Task: estimate the r²SCAN+rVV10 result for 1T-ZrS2 (P-3m1).
Answer: phonon contribution to the entropy (T = 50 K) 8.1 J/(mol K), phonon contribution to the entropy (T = 100 K) 24.9 J/(mol K), phonon contribution to the entropy (T = 200 K) 58.8 J/(mol K), phonon contribution to the entropy (T = 298 K) 84.3 J/(mol K), phonon contribution to the entropy (T = 600 K) 133.8 J/(mol K) and phonon contribution to the entropy (T = 1000 K) 171.3 J/(mol K)
As measured, it has a standard entropy of 18.7 cal/(mol K) (298 K).

Task: estimate the r2SCAN meta-GGA result for cadmium monoxide (CdO) (P63mc, No. 186).
Answer: phonon contribution to the entropy (T = 50 K) 9.8 J/(mol K), phonon contribution to the entropy (T = 100 K) 22.6 J/(mol K), phonon contribution to the entropy (T = 200 K) 43.2 J/(mol K), phonon contribution to the entropy (T = 298 K) 59.0 J/(mol K), phonon contribution to the entropy (T = 600 K) 91.0 J/(mol K) and phonon contribution to the entropy (T = 1000 K) 115.8 J/(mol K)
When CdO (fcc, Fm-3m) is measured, the standard entropy is 54.8 J/(mol K) (298 K).

Q: What does r2SCAN meta-GGA give for Co1 Cr1 Pt2 (P4/mmm, No. 123)?
A: The phonon contribution to the entropy (T = 50 K) is 11.6 J/(mol K), the phonon contribution to the entropy (T = 100 K) is 43.6 J/(mol K), the phonon contribution to the entropy (T = 200 K) is 97.6 J/(mol K), the phonon contribution to the entropy (T = 298 K) is 134.4 J/(mol K), the phonon contribution to the entropy (T = 600 K) is 202.0 J/(mol K) and the phonon contribution to the entropy (T = 1000 K) is 252.4 J/(mol K).

Task: estimate the r2SCAN meta-GGA result for Rb10 Sn12 Sr1 (I-43m, No. 217).
Answer: phonon contribution to the entropy (T = 50 K) 290 J/(mol K), phonon contribution to the entropy (T = 100 K) 603 J/(mol K), phonon contribution to the entropy (T = 200 K) 975 J/(mol K), phonon contribution to the entropy (T = 298 K) 1198 J/(mol K), phonon contribution to the entropy (T = 600 K) 1598 J/(mol K) and phonon contribution to the entropy (T = 1000 K) 1891 J/(mol K)

Task: estimate the r2SCAN meta-GGA result for Al1 Cr4 Cu1 S8 (F-43m, No. 216).
Answer: phonon contribution to the entropy (T = 50 K) 15 J/(mol K), phonon contribution to the entropy (T = 100 K) 74 J/(mol K), phonon contribution to the entropy (T = 200 K) 214 J/(mol K), phonon contribution to the entropy (T = 298 K) 326 J/(mol K), phonon contribution to the entropy (T = 600 K) 553 J/(mol K) and phonon contribution to the entropy (T = 1000 K) 727 J/(mol K)

Q: What does r2SCAN meta-GGA give for Fe3 Sc2 Si1 (P63/mmc, No. 194)?
A: The phonon contribution to the entropy (T = 50 K) is 4.8 J/(mol K), the phonon contribution to the entropy (T = 100 K) is 32.4 J/(mol K), the phonon contribution to the entropy (T = 200 K) is 99.6 J/(mol K), the phonon contribution to the entropy (T = 298 K) is 151.2 J/(mol K), the phonon contribution to the entropy (T = 600 K) is 250.2 J/(mol K) and the phonon contribution to the entropy (T = 1000 K) is 325.2 J/(mol K).

Task: estimate the r²SCAN+rVV10 result for In1 Se3 (P1, No. 1).
Answer: phonon contribution to the entropy (T = 50 K) 30.8 J/(mol K), phonon contribution to the entropy (T = 100 K) 71.2 J/(mol K), phonon contribution to the entropy (T = 200 K) 128.8 J/(mol K), phonon contribution to the entropy (T = 298 K) 166.4 J/(mol K), phonon contribution to the entropy (T = 600 K) 234.4 J/(mol K) and phonon contribution to the entropy (T = 1000 K) 285.2 J/(mol K)

Task: estimate the r²SCAN+rVV10 result for Mn1 Sb1 Se4 (C2/m, No. 12).
Answer: phonon contribution to the entropy (T = 50 K) 27.6 J/(mol K), phonon contribution to the entropy (T = 100 K) 81.6 J/(mol K), phonon contribution to the entropy (T = 200 K) 165.6 J/(mol K), phonon contribution to the entropy (T = 298 K) 221.4 J/(mol K), phonon contribution to the entropy (T = 600 K) 323.4 J/(mol K) and phonon contribution to the entropy (T = 1000 K) 399.6 J/(mol K)

Q: What does r2SCAN meta-GGA give for La4MgSi3O13 (P63)?
A: The phonon contribution to the entropy (T = 50 K) is 27 J/(mol K), the phonon contribution to the entropy (T = 100 K) is 105 J/(mol K), the phonon contribution to the entropy (T = 200 K) is 271 J/(mol K), the phonon contribution to the entropy (T = 298 K) is 407 J/(mol K), the phonon contribution to the entropy (T = 600 K) is 710 J/(mol K) and the phonon contribution to the entropy (T = 1000 K) is 960 J/(mol K).

Q: What does r2SCAN meta-GGA give for B1 Li1 O5 U1 (P21/c, No. 14)?
A: The phonon contribution to the entropy (T = 50 K) is 12.0 J/(mol K), the phonon contribution to the entropy (T = 100 K) is 39.2 J/(mol K), the phonon contribution to the entropy (T = 200 K) is 97.6 J/(mol K), the phonon contribution to the entropy (T = 298 K) is 148.0 J/(mol K), the phonon contribution to the entropy (T = 600 K) is 258.4 J/(mol K) and the phonon contribution to the entropy (T = 1000 K) is 352.0 J/(mol K).

Task: estimate the r2SCAN meta-GGA result for Al1 F1 O4 Sr3 (I4/mcm, No. 140).
Answer: phonon contribution to the entropy (T = 50 K) 17.1 J/(mol K), phonon contribution to the entropy (T = 100 K) 63.0 J/(mol K), phonon contribution to the entropy (T = 200 K) 151.2 J/(mol K), phonon contribution to the entropy (T = 298 K) 218.7 J/(mol K), phonon contribution to the entropy (T = 600 K) 359.1 J/(mol K) and phonon contribution to the entropy (T = 1000 K) 468.9 J/(mol K)

Task: estimate the r2SCAN meta-GGA result for Cr5 Ga1 Se8 (F-43m, No. 216).
Answer: phonon contribution to the entropy (T = 50 K) 41 J/(mol K), phonon contribution to the entropy (T = 100 K) 143 J/(mol K), phonon contribution to the entropy (T = 200 K) 325 J/(mol K), phonon contribution to the entropy (T = 298 K) 452 J/(mol K), phonon contribution to the entropy (T = 600 K) 687 J/(mol K) and phonon contribution to the entropy (T = 1000 K) 864 J/(mol K)

Q: What does r²SCAN+rVV10 give for B2 H4 Li2 O8 (P21/c, No. 14)?
A: The phonon contribution to the entropy (T = 50 K) is 8 J/(mol K), the phonon contribution to the entropy (T = 100 K) is 34 J/(mol K), the phonon contribution to the entropy (T = 200 K) is 101 J/(mol K), the phonon contribution to the entropy (T = 298 K) is 170 J/(mol K), the phonon contribution to the entropy (T = 600 K) is 347 J/(mol K) and the phonon contribution to the entropy (T = 1000 K) is 514 J/(mol K).

Task: estimate the r²SCAN+rVV10 result for Ag2MnSnSe4 (Pmn21).
Answer: phonon contribution to the entropy (T = 50 K) 76.0 J/(mol K), phonon contribution to the entropy (T = 100 K) 157.6 J/(mol K), phonon contribution to the entropy (T = 200 K) 273.6 J/(mol K), phonon contribution to the entropy (T = 298 K) 348.8 J/(mol K), phonon contribution to the entropy (T = 600 K) 485.6 J/(mol K) and phonon contribution to the entropy (T = 1000 K) 586.4 J/(mol K)

Q: What does r2SCAN meta-GGA give for kyanite-type Al2GeO5?
A: The phonon contribution to the entropy (T = 50 K) is 1.6 J/(mol K), the phonon contribution to the entropy (T = 100 K) is 12.8 J/(mol K), the phonon contribution to the entropy (T = 200 K) is 53.6 J/(mol K), the phonon contribution to the entropy (T = 298 K) is 97.6 J/(mol K), the phonon contribution to the entropy (T = 600 K) is 207.2 J/(mol K) and the phonon contribution to the entropy (T = 1000 K) is 300.8 J/(mol K).

Q: What does r2SCAN meta-GGA give for Ba1 P10 Si7 (P1, No. 1)?
A: The phonon contribution to the entropy (T = 50 K) is 31 J/(mol K), the phonon contribution to the entropy (T = 100 K) is 106 J/(mol K), the phonon contribution to the entropy (T = 200 K) is 266 J/(mol K), the phonon contribution to the entropy (T = 298 K) is 401 J/(mol K), the phonon contribution to the entropy (T = 600 K) is 682 J/(mol K) and the phonon contribution to the entropy (T = 1000 K) is 905 J/(mol K).

Q: What does r2SCAN meta-GGA give for LaBiO4 (C2/c)?
A: The phonon contribution to the entropy (T = 50 K) is 12.0 J/(mol K), the phonon contribution to the entropy (T = 100 K) is 39.6 J/(mol K), the phonon contribution to the entropy (T = 200 K) is 94.8 J/(mol K), the phonon contribution to the entropy (T = 298 K) is 139.8 J/(mol K), the phonon contribution to the entropy (T = 600 K) is 233.4 J/(mol K) and the phonon contribution to the entropy (T = 1000 K) is 307.2 J/(mol K).

Task: estimate the r2SCAN meta-GGA result for Ba1 Co2 Ge2 (I4/mmm, No. 139).
Answer: phonon contribution to the entropy (T = 50 K) 21.0 J/(mol K), phonon contribution to the entropy (T = 100 K) 63.0 J/(mol K), phonon contribution to the entropy (T = 200 K) 130.0 J/(mol K), phonon contribution to the entropy (T = 298 K) 175.5 J/(mol K), phonon contribution to the entropy (T = 600 K) 260.0 J/(mol K) and phonon contribution to the entropy (T = 1000 K) 323.0 J/(mol K)

Q: What does r²SCAN+rVV10 give for Cu1 Ge1 In1 Se4 (I-4, No. 82)?
A: The phonon contribution to the entropy (T = 50 K) is 40.6 J/(mol K), the phonon contribution to the entropy (T = 100 K) is 104.3 J/(mol K), the phonon contribution to the entropy (T = 200 K) is 201.6 J/(mol K), the phonon contribution to the entropy (T = 298 K) is 266.0 J/(mol K), the phonon contribution to the entropy (T = 600 K) is 384.3 J/(mol K) and the phonon contribution to the entropy (T = 1000 K) is 472.5 J/(mol K).

Q: What does r2SCAN meta-GGA give for potassium pyrosulphate (K2S2O7) (C2/c, No. 15)?
A: The phonon contribution to the entropy (T = 50 K) is 32 J/(mol K), the phonon contribution to the entropy (T = 100 K) is 88 J/(mol K), the phonon contribution to the entropy (T = 200 K) is 178 J/(mol K), the phonon contribution to the entropy (T = 298 K) is 245 J/(mol K), the phonon contribution to the entropy (T = 600 K) is 395 J/(mol K) and the phonon contribution to the entropy (T = 1000 K) is 522 J/(mol K).
In the lab, it shows a standard entropy of 255 J/(mol K) (298 K).

Task: estimate the r2SCAN meta-GGA result for ZnSnTeO6 (P321).
Answer: phonon contribution to the entropy (T = 50 K) 9.0 J/(mol K), phonon contribution to the entropy (T = 100 K) 38.7 J/(mol K), phonon contribution to the entropy (T = 200 K) 103.5 J/(mol K), phonon contribution to the entropy (T = 298 K) 162.0 J/(mol K), phonon contribution to the entropy (T = 600 K) 294.3 J/(mol K) and phonon contribution to the entropy (T = 1000 K) 402.3 J/(mol K)

Task: estimate the r2SCAN meta-GGA result for B6 C3 Nb7 (Cmmm, No. 65).
Answer: phonon contribution to the entropy (T = 50 K) 6 J/(mol K), phonon contribution to the entropy (T = 100 K) 43 J/(mol K), phonon contribution to the entropy (T = 200 K) 144 J/(mol K), phonon contribution to the entropy (T = 298 K) 240 J/(mol K), phonon contribution to the entropy (T = 600 K) 467 J/(mol K) and phonon contribution to the entropy (T = 1000 K) 658 J/(mol K)

Task: estimate the r²SCAN+rVV10 result for Be1 Cd1 Te2 (Pna21, No. 33).
Answer: phonon contribution to the entropy (T = 50 K) 25.6 J/(mol K), phonon contribution to the entropy (T = 100 K) 61.2 J/(mol K), phonon contribution to the entropy (T = 200 K) 112.0 J/(mol K), phonon contribution to the entropy (T = 298 K) 146.8 J/(mol K), phonon contribution to the entropy (T = 600 K) 212.8 J/(mol K) and phonon contribution to the entropy (T = 1000 K) 263.2 J/(mol K)

Task: estimate the r2SCAN meta-GGA result for BP (R-3m).
Answer: phonon contribution to the entropy (T = 50 K) 0.2 J/(mol K), phonon contribution to the entropy (T = 100 K) 2.0 J/(mol K), phonon contribution to the entropy (T = 200 K) 10.2 J/(mol K), phonon contribution to the entropy (T = 298 K) 19.8 J/(mol K), phonon contribution to the entropy (T = 600 K) 45.6 J/(mol K) and phonon contribution to the entropy (T = 1000 K) 68.8 J/(mol K)
Experiment gives BP (cubic, F-43m) a standard entropy of 6.4 cal/(mol K) (298 K).

Q: What does r²SCAN+U give for B2 Co1 O6 Si1 (R-3, No. 148)?
A: The phonon contribution to the entropy (T = 50 K) is 2 J/(mol K), the phonon contribution to the entropy (T = 100 K) is 14 J/(mol K), the phonon contribution to the entropy (T = 200 K) is 58 J/(mol K), the phonon contribution to the entropy (T = 298 K) is 105 J/(mol K), the phonon contribution to the entropy (T = 600 K) is 227 J/(mol K) and the phonon contribution to the entropy (T = 1000 K) is 339 J/(mol K).

Q: What does r2SCAN meta-GGA give for indium mononitride (InN) (F-43m, No. 216)?
A: The phonon contribution to the entropy (T = 50 K) is 4.2 J/(mol K), the phonon contribution to the entropy (T = 100 K) is 14.0 J/(mol K), the phonon contribution to the entropy (T = 200 K) is 31.0 J/(mol K), the phonon contribution to the entropy (T = 298 K) is 45.0 J/(mol K), the phonon contribution to the entropy (T = 600 K) is 75.4 J/(mol K) and the phonon contribution to the entropy (T = 1000 K) is 99.8 J/(mol K).
In experiments on InN (P63mc), the standard entropy is 10.4 cal/(mol K) (298.15 K).

Task: estimate the r2SCAN meta-GGA result for LaSF (P4/nmm).
Answer: phonon contribution to the entropy (T = 50 K) 6.6 J/(mol K), phonon contribution to the entropy (T = 100 K) 25.5 J/(mol K), phonon contribution to the entropy (T = 200 K) 61.8 J/(mol K), phonon contribution to the entropy (T = 298 K) 88.2 J/(mol K), phonon contribution to the entropy (T = 600 K) 138.3 J/(mol K) and phonon contribution to the entropy (T = 1000 K) 176.1 J/(mol K)

Q: What does r2SCAN meta-GGA give for F7 Sc1 Sr2 (P21/c, No. 14)?
A: The phonon contribution to the entropy (T = 50 K) is 17 J/(mol K), the phonon contribution to the entropy (T = 100 K) is 66 J/(mol K), the phonon contribution to the entropy (T = 200 K) is 169 J/(mol K), the phonon contribution to the entropy (T = 298 K) is 250 J/(mol K), the phonon contribution to the entropy (T = 600 K) is 411 J/(mol K) and the phonon contribution to the entropy (T = 1000 K) is 535 J/(mol K).

Q: What does r²SCAN+rVV10 give for As2 S4 Sr1 (P1, No. 1)?
A: The phonon contribution to the entropy (T = 50 K) is 35.0 J/(mol K), the phonon contribution to the entropy (T = 100 K) is 89.6 J/(mol K), the phonon contribution to the entropy (T = 200 K) is 177.8 J/(mol K), the phonon contribution to the entropy (T = 298 K) is 239.4 J/(mol K), the phonon contribution to the entropy (T = 600 K) is 355.6 J/(mol K) and the phonon contribution to the entropy (T = 1000 K) is 443.8 J/(mol K).

Task: estimate the r²SCAN+rVV10 result for Mg2 Te3 (C2/c, No. 15).
Answer: phonon contribution to the entropy (T = 50 K) 35.5 J/(mol K), phonon contribution to the entropy (T = 100 K) 85.0 J/(mol K), phonon contribution to the entropy (T = 200 K) 157.0 J/(mol K), phonon contribution to the entropy (T = 298 K) 203.5 J/(mol K), phonon contribution to the entropy (T = 600 K) 289.0 J/(mol K) and phonon contribution to the entropy (T = 1000 K) 352.0 J/(mol K)

Q: What does r²SCAN+U give for U2(C2O4)F6·2H2O (C2/c, No. 15)?
A: The phonon contribution to the entropy (T = 50 K) is 28 J/(mol K), the phonon contribution to the entropy (T = 100 K) is 98 J/(mol K), the phonon contribution to the entropy (T = 200 K) is 246 J/(mol K), the phonon contribution to the entropy (T = 298 K) is 366 J/(mol K), the phonon contribution to the entropy (T = 600 K) is 624 J/(mol K) and the phonon contribution to the entropy (T = 1000 K) is 842 J/(mol K).

Q: What does r2SCAN meta-GGA give for Ag1 B1 S2 (P21, No. 4)?
A: The phonon contribution to the entropy (T = 50 K) is 24.0 J/(mol K), the phonon contribution to the entropy (T = 100 K) is 50.0 J/(mol K), the phonon contribution to the entropy (T = 200 K) is 90.4 J/(mol K), the phonon contribution to the entropy (T = 298 K) is 120.4 J/(mol K), the phonon contribution to the entropy (T = 600 K) is 181.2 J/(mol K) and the phonon contribution to the entropy (T = 1000 K) is 230.0 J/(mol K).